Computed values

NaBa3Si23 in Pm-3n; r2SCAN; formation energy relative to the convex hull 32 meV/atom; cohesive energy 4.37 eV atom⁻¹; DOS(EF) 0.37 per eV per atom; Sommerfeld constant without mass enhancement 23.8 mJ/(mol K²); mass density 3.30 g/cm^3
Ag2 Ir1 O6 W1 in P-1; PET-MAD, harmonic, at constant volume, on a structure that the potential relaxed and DFT didn't; constant-volume heat capacity CV at 298 K (MLIP, harmonic approximation) 196 J/(mol K)
Pt1 Rh2 Ru1 in I-4m2; r2SCAN; formation energy relative to the convex hull 48 meV/atom; cohesive energy 5.71 eV atom⁻¹; DOS(EF) 1.15 per eV per atom; Sommerfeld constant without mass enhancement 10.80 mJ/(mol K²); mass density 14.86 g/cm^3; heat of formation with spin-orbit effects included 0.003 eV atom⁻¹
LaMg2Ni3 in P6/mmm; r2SCAN; formation energy relative to the convex hull 0.0 meV/atom; cohesive energy 3.77 eV atom⁻¹; DOS(EF) 0.40 per eV per atom; Sommerfeld constant without mass enhancement 5.70 mJ/(mol K²); mass density 5.62 g/cm^3
Cr4 Ga1 Se8 in F-43m; r2SCAN; CV,m at 50 K 92 J/(mol K); CV,m at 100 K 204 J/(mol K); CV,m at 200 K 283 J/(mol K); CV,m at 298 K 306 J/(mol K); CV,m at 600 K 320 J/(mol K); CV,m at 1000 K 322 J/(mol K)
Au1 Nb2 Ru1 in P4/mmm; r2SCAN; formation energy relative to the convex hull 49 meV/atom; cohesive energy 5.84 eV atom⁻¹; DOS(EF) 0.69 per eV per atom; Sommerfeld constant without mass enhancement 6.48 mJ/(mol K²); mass density 12.32 g/cm^3; heat of formation with spin-orbit effects included -0.227 eV atom⁻¹
Hf2IrPd in Cmcm; r2SCAN; formation energy relative to the convex hull 10 meV/atom; cohesive energy 6.86 eV atom⁻¹; DOS(EF) 0.56 per eV per atom; Sommerfeld constant without mass enhancement 5.24 mJ/(mol K²); mass density 14.89 g/cm^3; heat of formation with spin-orbit effects included -0.877 eV atom⁻¹
Br4 Cs2 I2 Nb1 in I4/mmm; r2SCAN+rVV10; CV,m at 50 K 141.3 J/(mol K); CV,m at 100 K 190.8 J/(mol K); CV,m at 200 K 214.2 J/(mol K); CV,m at 298 K 219.6 J/(mol K); CV,m at 600 K 223.2 J/(mol K); CV,m at 1000 K 224.1 J/(mol K)
CsCl-type IrGa in Pm-3m; PET-OMAD-S (machine-learned potential); directionally averaged linear coefficient of thermal expansion (CTE) at 300 K 10.50 ppm/°C; mode-averaged Grüneisen parameter at T = 300 K 2.419; isobaric heat capacity at 300 K 48.70 J/(mol K); S_298.15 72.08 J/(mol K)
a-TiO2-Nb2O5-Ta2O5-HfO2 (26.7 mol% HfO2, 17.3 mol% Nb2O5 and 16 mol% Ta2O5, balance TiO2); r2SCAN+rVV10 (remark: a learned potential made the glass); phonon contribution to the entropy at 300 K 2.32 k_B per atom; zero-point vibrational energy (ZPVE) 72.0 meV/atom
Co1 Mo1 Ti1 W1 in Imm2, +1% uniaxial strain along [010]; PBEsol+DMFT; coefficient of the T-linear term in the electronic heat capacity 15.900 mJ/(mol K²)
ordered W0.75Mo0.25C in Cmm2; PBEsol+DMFT; coefficient of the T-linear term in the electronic heat capacity 0.794 mJ/(mol K²)
Ga1 Ru5 Y6 in Immm; r2SCAN; formation energy relative to the convex hull 22 meV/atom; cohesive energy 5.31 eV atom⁻¹; DOS(EF) 0.34 per eV per atom; Sommerfeld constant without mass enhancement 9.5 mJ/(mol K²); mass density 7.66 g/cm^3
Y2FeC2 in C2/m; PBEsol+DMFT; coefficient of the T-linear term in the electronic heat capacity 19.290 mJ/(mol K²)
Ca1 Fe1 Pd1 Si2 in I-4m2; PBEsol+DMFT; coefficient of the T-linear term in the electronic heat capacity 7.540 mJ/(mol K²)
Pd1 Pt1 Zr2 in Pmn2_1; r2SCAN; cohesive energy 6.23 eV atom⁻¹; DOS(EF) 0.66 per eV per atom; Sommerfeld constant without mass enhancement 6.24 mJ/(mol K²); mass density 10.55 g/cm^3; heat of formation with spin-orbit effects included -0.943 eV atom⁻¹